Compound & Space group & Method & Result \\
\hline
Ti$_2$Co$_2$Ag & P4/mbm, #127 & LDA & cell volume 130.7 Å³; number of formula units Z 2 \\
MgZnHgTe$_3$ & Imm2, #44 & r2SCAN & volume of the unit cell (12 atoms) 390.3 Å³ \\
IrOs$_2$O$_6$ & Pbcn, #60 & r2SCAN & unit cell volume (Z = 4) 381.6 Å³ \\
NaAg$_2$PS$_4$ & I$\bar{4}$2m, #121 & SevenNet-l3i5 (machine-learned potential) & cell volume 367.7 Å³; number of formula units Z 2 \\
YGe$_2$ & P6/mmm, #191 & PET-OMat-S (machine-learned potential) & volume of the conventional unit cell (3 atoms) 65.70 Å³ \\
HfZrSnGeO$_8$ & Pm, #6 & PBEsol & unit cell volume 140.2 Å³; number of formula units Z 1 \\
Rh2Pd13 & P-1 & PBEsol & unit cell volume 216.2 Å³; number of atoms in the cell 15; volume per atom 14.41 Å³ \\
rock-salt TaC & Fm-3m & PBE & unit cell volume 89.58 Å³; number of atoms in the cell 8 \\
ordered Ba$_{0.5}$Sr$_{0.5}$ZrO$_3$ & P4/mmm, #123 & PBE & volume of the conventional unit cell 148.7 Å³; number of atoms in the cell 10 \\
Ag$_5$InAsO$_6$ & P312, #149 & LDA & cell volume 168.5 Å³; number of atoms in the cell 13 \\
NiB$_4$N$_4$ & Pmm2, #25 & r2SCAN & unit-cell volume 232.2 Å³; number of atoms in the cell 36; volume per atom 6.450 Å³ \\
NaBa$_4$Sb$_3$ & Pnma, #62 & r2SCAN+rVV10 & volume of the conventional unit cell 1283 Å³; number of formula units Z 4 \\
ScInO3 & R3c & PBEsol & cell volume (hexagonal axes) 363.9 Å³; number of formula units Z 6; volume per atom 12.13 Å³ \\
Au$_2$Ag$_3$Cu$_2$ & Cmmm, #65 & EAM (force field) & cell volume V (Z = 2) 218.1 Å³; volume per atom 15.58 Å³ \\
LiTbCu$_2$P$_2$ & P$\bar{3}$m1, #164 & r2SCAN & volume of the unit cell 90.00 Å³; number of formula units Z 1; volume per atom 15.00 Å³ \\
CuMg$_2$BS$_4$ & Pmn2$_1$, #31 & r2SCAN & cell volume V (16 atoms) 290.7 Å³ \\